Simulation summary

According to r2SCAN, SrLaPdGe2 [C2/m] has an interband ε2 (0.5 eV) of 22, an interband ε2 (0.75 eV) of 16, an interband ε2 (1 eV) of 18, an interband ε2 (1.25 eV) of 19, an interband ε2 (1.5 eV) of 19 and an interband ε2 (2 eV) of 14.
According to r2SCAN, Hf2TiIn [P4/mmm] has an interband ε2 (0.5 eV) of 45, an interband ε2 (0.75 eV) of 35, an interband ε2 (1 eV) of 30, an interband ε2 (1.25 eV) of 30, an interband ε2 (1.5 eV) of 26 and an interband ε2 (2 eV) of 19.
According to r2SCAN+rVV10, YScSbSe [R3m] has an interband ε2 (0.5 eV) of 1.5, an interband ε2 (0.75 eV) of 10, an interband ε2 (1 eV) of 17, an interband ε2 (1.25 eV) of 18, an interband ε2 (1.5 eV) of 15 and an interband ε2 (2 eV) of 12.
According to r2SCAN, Sc4AsSe4 [I4/m] has an interband ε2 (0.5 eV) of 3.4, an interband ε2 (0.75 eV) of 1.7, an interband ε2 (1 eV) of 1.4, an interband ε2 (1.25 eV) of 2.0, an interband ε2 (1.5 eV) of 4.5 and an interband ε2 (2 eV) of 5.9.
At the r2SCAN level, LaNi2Ag3 [P6/mmm] shows an interband ε2 (3 eV) of 9.6 and an interband ε2 (5 eV) of 4.6.
At the r2SCAN+rVV10 level, Eu2PI [R-3m] shows an interband ε2 (0.5 eV) of 15, an interband ε2 (0.75 eV) of 9.3, an interband ε2 (1 eV) of 5.3, an interband ε2 (1.25 eV) of 2.4, an interband ε2 (1.5 eV) of 1.9 and an interband ε2 (2 eV) of 2.5.
At the r2SCAN level, Ag3BO3 [R32] shows an interband ε2 (3 eV) of 2.6 and an interband ε2 (5 eV) of 2.7.
According to r2SCAN, ullmannite-type PdSbSe has an interband ε2 (3 eV) of 20 and an interband ε2 (5 eV) of 6.3.
At the r2SCAN level, YNi2Al2 [P4/nmm] shows an interband ε2 (3 eV) of 7.7 and an interband ε2 (5 eV) of 6.4.
According to r2SCAN, Ir4PtIn5 [P4/mmm] has an interband ε2 (3 eV) of 12 and an interband ε2 (5 eV) of 7.4.
According to r2SCAN, Li3CuP3 [C2/m] has an interband ε2 (3 eV) of 5.7 and an interband ε2 (5 eV) of 10.
At the r2SCAN level, CaLa2Pt4Ga3 [P-4m2] shows an interband ε2 (0.5 eV) of 85, an interband ε2 (0.75 eV) of 40, an interband ε2 (1 eV) of 32, an interband ε2 (1.25 eV) of 22, an interband ε2 (1.5 eV) of 13 and an interband ε2 (2 eV) of 12.
According to r2SCAN, FeRhPd6 [P4/mmm] has an interband ε2 (3 eV) of 12 and an interband ε2 (5 eV) of 5.1.
At the r2SCAN level, Nb7S8 [P3m1] shows an interband ε2 (3 eV) of 13 and an interband ε2 (5 eV) of 7.5.
According to r2SCAN, RhPd2Cu [R3m] has an interband ε2 (3 eV) of 12 and an interband ε2 (5 eV) of 5.4.
At the r2SCAN level, NbMn2Al5 [I4/mmm] shows an interband ε2 (3 eV) of 15 and an interband ε2 (5 eV) of 13.
At the r2SCAN+rVV10 level, Sb3AsTe3 [R-3m] shows an interband ε2 (3 eV) of 15 and an interband ε2 (5 eV) of 3.5.
According to r2SCAN, Ti2Co2Ga [P4/mbm] has an interband ε2 (0.5 eV) of 71, an interband ε2 (0.75 eV) of 44, an interband ε2 (1 eV) of 33, an interband ε2 (1.25 eV) of 28, an interband ε2 (1.5 eV) of 32 and an interband ε2 (2 eV) of 28.
At the r2SCAN level, ZrMnGe2 [P4/nmm] shows an interband ε2 (0.5 eV) of 74, an interband ε2 (0.75 eV) of 53, an interband ε2 (1 eV) of 39, an interband ε2 (1.25 eV) of 32, an interband ε2 (1.5 eV) of 30 and an interband ε2 (2 eV) of 25.
At the r2SCAN level, Sc7Au3N2 [Cmmm] shows an interband ε2 (0.5 eV) of 32, an interband ε2 (0.75 eV) of 23, an interband ε2 (1 eV) of 17, an interband ε2 (1.25 eV) of 22, an interband ε2 (1.5 eV) of 17 and an interband ε2 (2 eV) of 13.
At the r2SCAN level, ThNbC2 [Pnma] shows an interband ε2 (0.5 eV) of 42, an interband ε2 (0.75 eV) of 32, an interband ε2 (1 eV) of 19, an interband ε2 (1.25 eV) of 18, an interband ε2 (1.5 eV) of 16 and an interband ε2 (2 eV) of 16.
According to r2SCAN, Ba2CoPtN [P4/mmm] has an interband ε2 (0.5 eV) of 14, an interband ε2 (0.75 eV) of 11, an interband ε2 (1 eV) of 11, an interband ε2 (1.25 eV) of 12, an interband ε2 (1.5 eV) of 11 and an interband ε2 (2 eV) of 16.
According to r2SCAN, Ca2Cu2Ag [C2/c] has an interband ε2 (0.5 eV) of 109, an interband ε2 (0.75 eV) of 54, an interband ε2 (1 eV) of 32, an interband ε2 (1.25 eV) of 19, an interband ε2 (1.5 eV) of 12 and an interband ε2 (2 eV) of 8.8.
According to r2SCAN, Ag4AsSe5 [I4] has an interband ε2 (0.5 eV) of 106, an interband ε2 (0.75 eV) of 37, an interband ε2 (1 eV) of 16, an interband ε2 (1.25 eV) of 8.5, an interband ε2 (1.5 eV) of 6.3 and an interband ε2 (2 eV) of 5.3.